According to PBEsol+DMFT, copper(III) fluoride (CuF3) (C2/m) ([010], [001] shear strain component = +3%) has a largest lasting moment of a d shell in the paramagnet of 1.799 μB and a largest instantaneous moment of a d shell of 1.846 μB.

According to PBEsol+DMFT, MnPt10 (C2/m) (remark: doubtful: differences from other cells or methods may come from unequal k-meshes, smearings or other settings) has a largest lasting moment of a d shell in the paramagnet of 3.893 μB and a largest instantaneous moment of a d shell of 4.006 μB.

According to PBEsol+DMFT, Ni2CuGa (P4/mmm) has a largest lasting moment of a d shell in the paramagnet of 0.043 μB, a largest instantaneous moment of a d shell of 0.978 μB and a mass enhancement of the quasiparticles of 1.292.

According to PBEsol+DMFT, WTi2Ta3 (Cmmm) has a largest lasting moment of a d shell in the paramagnet of 0.192 μB, a largest instantaneous moment of a d shell of 1.628 μB and a mass enhancement of the quasiparticles of 1.096.

According to PBEsol+DMFT, the (110) surface plane of NiRhMg4 (P4/mmm) (4.4 Å thick layer) has a largest lasting moment of a d shell in the paramagnet of 0.070 μB, a largest instantaneous moment of a d shell of 0.900 μB and a mass enhancement of the quasiparticles of 1.133.

According to PBEsol+DMFT, W5Nb (P-3m1) has a largest lasting moment of a d shell in the paramagnet of 0.000 μB, a largest instantaneous moment of a d shell of 1.692 μB and a mass enhancement of the quasiparticles of 1.012.

According to PBEsol+DMFT, Ti5Pt3 (P-4m2) has a largest lasting moment of a d shell in the paramagnet of 0.161 μB, a largest instantaneous moment of a d shell of 1.628 μB and a mass enhancement of the quasiparticles of 1.172.

At the PBEsol+DMFT level, Ni2CaP2 (I4/mmm) shows a largest lasting moment of a d shell in the paramagnet of 0.054 μB, a largest instantaneous moment of a d shell of 0.959 μB and a mass enhancement of the quasiparticles of 1.209.

At the PBEsol+DMFT level, the (11-20) surface plane of WCoP2 (P6_3/mmc) (8.2 Å thick layer) shows a largest lasting moment of a d shell in the paramagnet of 0.132 μB, a largest instantaneous moment of a d shell of 1.363 μB and a mass enhancement of the quasiparticles of 1.122.

According to PBEsol+DMFT, a nickel substitutional on iridium (NiIr) in BiIrTi6 (Pm-3) (1 of 4 replaced) has a largest lasting moment of a d shell in the paramagnet of 0.187 μB and a largest instantaneous moment of a d shell of 1.670 μB.

At the PBEsol+DMFT level, PdRuO2 (R-3m) shows a largest lasting moment of a d shell in the paramagnet of 0.412 μB, a largest instantaneous moment of a d shell of 1.502 μB and a mass enhancement of the quasiparticles of 1.503.

At the PBEsol+DMFT level, Sc5FeTe6 (P-31m) shows a largest lasting moment of a d shell in the paramagnet of 2.545 μB and a largest instantaneous moment of a d shell of 2.668 μB.

According to PBEsol+DMFT, TiZrSe3Te (Cm) (at 4.5 GPa) has a largest lasting moment of a d shell in the paramagnet of 0.055 μB, a largest instantaneous moment of a d shell of 1.507 μB and a mass enhancement of the quasiparticles of 1.072.

According to PBEsol+DMFT, the (11-20) surface plane of PdVS2 (P-6m2) (9.2 Å thick layer) has a largest lasting moment of a d shell in the paramagnet of 0.438 μB, a largest instantaneous moment of a d shell of 1.867 μB and a mass enhancement of the quasiparticles of 1.323.

At the PBEsol+DMFT level, NiHfGe2 (P2_1/m) shows a largest lasting moment of a d shell in the paramagnet of 0.000 μB, a largest instantaneous moment of a d shell of 0.961 μB and a mass enhancement of the quasiparticles of 1.050.

According to PBEsol+DMFT, CaSc2MoO6 (R3) has a largest lasting moment of a d shell in the paramagnet of 1.766 μB and a largest instantaneous moment of a d shell of 2.122 μB.

According to PBEsol+DMFT, FeCo2Si (Fm-3m) ([001], [110] shear strain component = +3.6%) has a largest lasting moment of a d shell in the paramagnet of 2.474 μB and a largest instantaneous moment of a d shell of 2.690 μB.

At the PBEsol+DMFT level, HfCrAs2 (P-3m1) ((0001) in-plane biaxial strain of -2%) shows a largest lasting moment of a d shell in the paramagnet of 3.220 μB and a largest instantaneous moment of a d shell of 3.479 μB.

According to PBEsol+DMFT, Ta substituting for Nb (site 1 of 2) in HfNb3C4 (Cmmm) (1 in 12) has a largest lasting moment of a d shell in the paramagnet of 0.088 μB and a largest instantaneous moment of a d shell of 1.653 μB.

According to PBEsol+DMFT, InPd2Pr (Fm-3m) (in the PrAg2In lattice) has a largest lasting moment of a d shell in the paramagnet of 0.009 μB, a largest instantaneous moment of a d shell of 0.716 μB and a mass enhancement of the quasiparticles of 1.010.

At the PBEsol+DMFT level, NiPtRhMn (Pmmm) shows a largest lasting moment of a d shell in the paramagnet of 3.536 μB and a largest instantaneous moment of a d shell of 3.720 μB.

At the PBEsol+DMFT level, NiIn2 (I4/mcm) shows a largest lasting moment of a d shell in the paramagnet of 0.040 μB, a largest instantaneous moment of a d shell of 0.954 μB and a mass enhancement of the quasiparticles of 1.165.

At the PBEsol+DMFT level, C40 CrSi2 (P6222) (-1% uniaxial strain along [11-20]) shows a largest lasting moment of a d shell in the paramagnet of 0.053 μB and a largest instantaneous moment of a d shell of 1.798 μB.

At the PBEsol+DMFT level, CuRu (Amm2) shows a largest lasting moment of a d shell in the paramagnet of 0.240 μB, a largest instantaneous moment of a d shell of 1.585 μB and a mass enhancement of the quasiparticles of 1.260.

According to PBEsol+DMFT, Fe5Mn4Si3 (Imm2) has a largest lasting moment of a d shell in the paramagnet of 2.299 μB and a largest instantaneous moment of a d shell of 2.582 μB.

According to PBEsol+DMFT, Cr2Ba3S6 (I4/mmm) has a largest lasting moment of a d shell in the paramagnet of 3.039 μB and a largest instantaneous moment of a d shell of 3.292 μB.

According to PBEsol+DMFT, a neutral vacancy on the nickel sublattice (VNi) (next to 3 P) in Ni2La2AsP (P-6m2) (24-atom supercell) has a largest lasting moment of a d shell in the paramagnet of 0.044 μB and a largest instantaneous moment of a d shell of 0.999 μB.

According to PBEsol+DMFT, the (10-11) surface of Pd2Ni3 (R-3m) (4.5 Å film) has a largest lasting moment of a d shell in the paramagnet of 0.833 μB, a largest instantaneous moment of a d shell of 1.052 μB and a mass enhancement of the quasiparticles of 3.251.

At the PBEsol+DMFT level, Ni2PtCo3 (I4_1/amd) ((001) in-plane biaxial strain of -1.2%) shows a largest lasting moment of a d shell in the paramagnet of 1.033 μB, a largest instantaneous moment of a d shell of 1.691 μB and a mass enhancement of the quasiparticles of 2.458.

According to PBEsol+DMFT, KRhS2 (R-3m) has a largest lasting moment of a d shell in the paramagnet of 0.000 μB and a largest instantaneous moment of a d shell of 1.162 μB.

According to PBEsol+DMFT, Ta2CoAl3 (R-3m) (-0.5% uniaxial strain along [11-20]) has a largest lasting moment of a d shell in the paramagnet of 0.262 μB, a largest instantaneous moment of a d shell of 1.404 μB and a mass enhancement of the quasiparticles of 1.198.

According to PBEsol+DMFT, Fe5Te8 (C2/m) (on the lattice of V5Te8) has a largest lasting moment of a d shell in the paramagnet of 2.018 μB, a largest instantaneous moment of a d shell of 2.402 μB and a mass enhancement of the quasiparticles of 2.767.